First-principles data

W on Cu's site in Cu2HgGeSeS3 in Cm was studied in r²SCAN, against HSE06's band edges, where its defect's deepest level, from the nearer band edge equals 0.14 eV.